| Compound | Symmetry | Case | Functional | Result |
|---|---|---|---|---|
| AlGaAg2O4 | P-3m1 | p-type conduction | HSE06 + SOC | Seebeck coefficient at 600 K (doping 1e+18 per cm³) 834 μV/K; Seebeck coefficient at 600 K (doping 1e+19 per cm³) 636 μV/K; Seebeck coefficient at 600 K (doping 1e+20 per cm³) 438 μV/K; Seebeck coefficient at 600 K (doping 1e+21 per cm³) 239 μV/K |
| Ra2MnTaO6 | I4/mmm | - | r2SCAN+U | distance to the next valence band of its spin 0.42 eV |